Computed values

compound, symmetry, method, "electrons per atom (filled shells, Tl 6s)", "band centre from the Fermi level (filled shells, Tl 6s) [eV]", "electrons per atom (filled shells, Tl 6p)", "electrons per atom (filled shells, Cu 3d)", "band centre from the Fermi level (filled shells, Cu 3d) [eV]", "electrons per atom (filled shells, Sn 5s)"
Tl3Cu2SnBr9, P-3m1, r2SCAN+rVV10, 2.0, -4.69, 0.7, 9.7, -1.78, 1.5